Calculated properties

With r²SCAN+rVV10, we obtain for K2PdSe2 (space group Immm) a unit-cell volume of 264.5 Å³ and a number of atoms in the cell of 10.

With r²SCAN+rVV10, we obtain for Mg2SeTe (space group P3m1) a unit-cell volume of 118.2 Å³, a number of formula units Z of 1 and a volume per atom of 29.56 Å³.

With PET-OMAD-S (machine-learned potential), we obtain for BeSe2Zn (space group I-42d) a unit-cell volume of 310.6 Å³ and a number of formula units Z of 4.

Calculations on CaMgOS (space group R3m) with BLYP (remark: doubtful: the cell's symmetry or starting geometry may have kept it from a lower structure) yield a unit-cell volume (hexagonal axes) of 200.3 Å³, a number of formula units Z of 3 and a volume per atom of 16.69 Å³.